Computed values

| Crystal | Space group | Method | Remark | Result |
|---|---|---|---|---|
| scandium tantalate | P-4m2, No. 115 | PBEsol | - | unit cell volume 62.54 Å³; number of atoms in the cell 6 |
| IrY6As2 | P-62m, No. 189 | r2SCAN+rVV10 | - | unit cell volume (9 atoms) 223.2 Å³ |
| bismuth fluoride | Pm-3m, No. 221 | r2SCAN | - | unit cell volume (4 atoms) 92.76 Å³ |
| PbSnNSb | P3m1 | PBE | - | unit cell volume (Z = 1) 97.16 Å³ |
| Mo2MnCuO8 | P-1, No. 2 | PBE+U | - | unit cell volume (Z = 2) 323.5 Å³; volume per atom 13.48 Å³ |
| In4CuIr | P4/mmm, No. 123 | PET-OMAD-S (machine-learned potential) | - | unit cell volume 124.7 Å³; number of formula units Z 1; volume per atom 20.79 Å³ |
| W3MoS12 | P4, No. 75 | rev-vdW-DF2 | - | unit cell volume (16 atoms) 385.1 Å³ |
| VMgAgO4 | Cmcm, No. 63 | r2SCAN+rVV10 | - | unit cell volume 334.3 Å³; number of atoms in the cell 28 |
| SnHgCu2Se2S2 | C2, No. 5 | r2SCAN | - | unit cell volume 366.7 Å³; number of atoms in the cell 16; volume per atom 22.92 Å³ |
| Zr4Zn3SnO12 | Im-3, No. 204 | MACE-MPA-0 (machine-learned potential) | - | unit cell volume 502.2 Å³; number of formula units Z 2 |
| Mo2BiAgO8 | C2/m, No. 12 | r2SCAN+rVV10 | - | unit cell volume (Z = 4) 622.1 Å³; volume per atom 12.96 Å³ |
| Ni6SbTe2 | I-4m2, No. 119 | r2SCAN+rVV10 | - | unit cell volume 283.7 Å³; number of formula units Z 2; volume per atom 15.76 Å³ |
| FeV2Ge | Ama2, No. 40 | r2SCAN | - | unit cell volume (16 atoms) 203.5 Å³; volume per atom 12.72 Å³ |
| NiCoWTaB2 | Pmn21, No. 31 | r2SCAN | - | unit cell volume 125.4 Å³; number of atoms in the cell 12; volume per atom 10.45 Å³ |
| Zr2PtS4Se2 | P3m1 | MACE-MPA-0+D3(BJ) (machine-learned potential) | - | unit cell volume 196.0 Å³; number of formula units Z 1 |
| Pd2AuAl | I4/mmm | r2SCAN | - | unit cell volume (Z = 2) 121.7 Å³ |
| AlRhPt2 | P4/mmm, No. 123 | r2SCAN-L | - | unit cell volume (4 atoms) 58.55 Å³ |
| HfGeZr2Se8 | P-42m | SevenNet-l3i5 (machine-learned potential) | - | unit cell volume (Z = 1) 287.5 Å³ |
| Mo4S5Se3 | P3m1, No. 156 | PBE+D3(BJ) | - | unit cell volume 217.7 Å³; number of formula units Z 1; volume per atom 18.14 Å³ |
| AlB4P3As2 | R3m, No. 160 | GFN1-xTB (tight binding) | - | unit cell volume (hexagonal axes) 423.4 Å³; number of formula units Z 3 |
| CrCoSe2 | P-31m | r2SCAN | doubtful | unit cell volume 205.0 Å³; number of atoms in the cell 12 |
| NaAlSiO4 | P21/m | r2SCAN | - | unit cell volume (Z = 2) 145.9 Å³ |
| SnHf3 | I4/mmm, No. 139 | r2SCAN | - | unit cell volume 174.1 Å³; number of atoms in the cell 8; volume per atom 21.76 Å³ |
| ErCu4Hg | F-43m | r2SCAN | - | unit cell volume 358.3 Å³; number of atoms in the cell 24 |
| U2MnO2Se3 | I4/mmm, No. 139 | r2SCAN | - | unit cell volume 308.3 Å³; number of atoms in the cell 16; volume per atom 19.27 Å³ |
| alpha-Sn | Fd-3m | MS2 | - | unit cell volume 276.9 Å³; number of atoms in the cell 8; volume per atom 34.61 Å³ |
| NaK3N4Cl2 | Cm, No. 8 | r2SCAN | - | unit cell volume 434.7 Å³; number of formula units Z 2 |
| SnHgAs2 | I-42d, No. 122 | MACE-MPA-0 (machine-learned potential) | - | unit cell volume 473.1 Å³; number of atoms in the cell 16; volume per atom 29.57 Å³ |
| matlockite-type bismuth chloride oxide | - | r2SCAN+rVV10 | - | unit cell volume 111.6 Å³; number of formula units Z 2 |
| Ti2SnSrO6 | I-42m, No. 121 | MACE-MPA-0 (machine-learned potential) | - | unit cell volume (Z = 2) 245.7 Å³; volume per atom 12.29 Å³ |
| TiHfPb2O6 | Imm2, No. 44 | MACE-MPA-0 (machine-learned potential) | - | unit cell volume 275.5 Å³; number of atoms in the cell 20; volume per atom 13.77 Å³ |
| In3Ga5As8 | Pm | GFN1-xTB (tight binding) | - | unit cell volume 390.8 Å³; number of formula units Z 1 |